Computed values

r2SCAN with HSE06 band edges run on BeCdGe2P4 (I-4), cadmium-site indium (In(Cd)), in the growth that favours it most (remark: further charges may be stable) finished: formation energy with Fermi level at valence band top (charge +1) = -0.82 eV
r2SCAN+rVV10 with HSE06 band edges run on LaInGeS4 (P21), germanium-site aluminum (Al(Ge)), in the growth that favours it most finished: formation energy with Fermi level at valence band top (charge +1) = 0.31 eV, formation energy with Fermi level at valence band top (charge 0) = 0.58 eV, formation energy with Fermi level at valence band top (charge -1) = 1.19 eV
r2SCAN with HSE06 band edges run on AgBS2 (R3c), Be on B's site, in the growth that favours it most (remark: further charges may be stable) finished: formation energy with Fermi level at valence band top (charge -1) = 2.17 eV
r2SCAN with HSE06 band edges run on Na6MgS4 (P63mc), sodium-site promethium (Pm(Na)), site 6c at 0.47 0.53 0.33, in the growth that favours it most (remark: further charges may be stable) finished: formation energy with Fermi level at valence band top (charge +2) = -4.16 eV
r2SCAN with HSE06 band edges run on BaZnTe2O7 (Ama2), oxygen-site sulfur (S(O)), site 8c at 0.01 0.14 0.69, in the growth that favours it most (remark: further charges may be stable) finished: formation energy with Fermi level at valence band top (charge +2) = 2.03 eV, formation energy with Fermi level at valence band top (charge +1) = 3.78 eV, formation energy with Fermi level at valence band top (charge 0) = 4.86 eV
r2SCAN with HSE06 band edges run on orthorhombic Ba2SiO4, vacancy on the oxygen sublattice (V(O)), site 4c at 0.49 0.25 0.58, in the growth that favours it most (remark: further charges may be stable; From another starting structure this defect rearranged the whole cell, so a lower form exists, its energies are upper limits, and its levels may be wrong) finished: formation energy with Fermi level at valence band top (charge +1) = -2.52 eV, formation energy with Fermi level at valence band top (charge 0) = 0.73 eV, formation energy with Fermi level at valence band top (charge -1) = 6.69 eV, formation energy with Fermi level at valence band top (charge -2) = 12.72 eV
r2SCAN+rVV10 with HSE06 band edges run on MgIn2SnAs4 (I-42m), arsenic-site carbon (C(As)), in the growth that favours it most finished: formation energy with Fermi level at valence band top (charge 0) = 3.41 eV, formation energy with Fermi level at valence band top (charge -1) = 3.44 eV
r2SCAN with HSE06 band edges run on Ba4Hf3O10 (I4/mmm), interstitial hydrogen (H(i)), in the growth that favours it most finished: formation energy with Fermi level at valence band top (charge +1) = -1.62 eV, formation energy with Fermi level at valence band top (charge -1) = 4.88 eV
r2SCAN with HSE06 band edges run on Cs2SO4 (Pnma), Cs vacancy, site 4c at 0.33 0.25 0.91, in the growth that favours it most (remark: further charges may be stable) finished: formation energy with Fermi level at valence band top (charge 0) = 0.97 eV, formation energy with Fermi level at valence band top (charge -1) = 2.56 eV
r2SCAN with HSE06 band edges run on BaZrF6 (Cmme), zirconium-on-barium antisite (Zr(Ba)), in the growth that favours it most finished: formation energy with Fermi level at valence band top (charge +3) = -12.17 eV, formation energy with Fermi level at valence band top (charge +2) = -11.59 eV, formation energy with Fermi level at valence band top (charge +1) = -5.12 eV, formation energy with Fermi level at valence band top (charge 0) = 2.11 eV
r2SCAN+rVV10 with HSE06 band edges run on orthorhombic MoO3, oxygen-site sulfur (S(O)), site 4c at 0.23 0.25 0.03, in equilibrium with the phases into which the crystal would decompose (remark: further charges may be stable) finished: formation energy with Fermi level at valence band top (charge +4) = -2.45 eV, formation energy with Fermi level at valence band top (charge +3) = -0.48 eV, formation energy with Fermi level at valence band top (charge +2) = 1.03 eV, formation energy with Fermi level at valence band top (charge +1) = 3.21 eV, formation energy with Fermi level at valence band top (charge 0) = 4.86 eV
r2SCAN with HSE06 band edges run on tetragonal PbTiO3 (P4mm), Cl on O's site, site 1b at 0.5 0.5 0.84, in the growth that favours it most (remark: further charges may be stable) finished: formation energy with Fermi level at valence band top (charge +1) = -0.27 eV, formation energy with Fermi level at valence band top (charge 0) = 2.33 eV
r2SCAN with HSE06 band edges run on tetragonal Ba2YTaO6, barium-site potassium (K(Ba)), in the growth that favours it most finished: formation energy with Fermi level at valence band top (charge +1) = 0.95 eV, formation energy with Fermi level at valence band top (charge 0) = 1.18 eV, formation energy with Fermi level at valence band top (charge -1) = 1.89 eV
r2SCAN with HSE06 band edges run on Y3CuSiS7 (P63), copper-site magnesium (Mg(Cu)), in the growth that favours it most (remark: further charges may be stable) finished: formation energy with Fermi level at valence band top (charge +1) = -0.65 eV, formation energy with Fermi level at valence band top (charge 0) = 2.06 eV
r2SCAN with HSE06 band edges run on alpha-Si3N4, silicon-site phosphorus (P(Si)), site 6c at 0.09 0.83 0.29, in the growth that favours it most (remark: further charges may be stable) finished: formation energy with Fermi level at valence band top (charge +1) = -1.74 eV, formation energy with Fermi level at valence band top (charge 0) = 3.02 eV, formation energy with Fermi level at valence band top (charge -1) = 6.93 eV
r2SCAN with HSE06 band edges run on ilmenite-type MgSnO3 (R-3), magnesium-site aluminum (Al(Mg)), in the growth that favours it most (remark: further charges may be stable) finished: formation energy with Fermi level at valence band top (charge +1) = -2.56 eV, formation energy with Fermi level at valence band top (charge 0) = 1.91 eV